Simulation summary

r2SCAN meta-GGA run on YCu₂O₄ [I4₁/a], neutral O vacancy defect (Vac_O), O-rich regime finished: unrelaxed defect formation energy = 3.16 eV, ΔM_tot = 0.0 μ_B
r2SCAN meta-GGA run on CuGaTeS [Cc] finished: cell volume per atom = 22.6 Å³ per atom
r2SCAN meta-GGA run on HfTiSnC [P3̄m1] finished: number of 5d electrons per hafnium atom in filled states = 3.0, number of 3d electrons per titanium atom in filled states = 2.8, Ti 3d-band center vs. E_F (occupied states) = -2.48 eV, number of 5s electrons per tin atom in filled states = 1.4, Sn 5s-band center vs. E_F (occupied states) = -7.80 eV, number of 5p electrons per tin atom in filled states = 2.8
r2SCAN+rVV10 run on cubic AlSb(110) deposited on orthorhombic LaOS(201) finished: work per unit area to separate the interface into two free surfaces = 1.03 J/m², shortest interatomic distance across the interface = 1.76 angstrom, interfacial dipole energy = 1.57 eV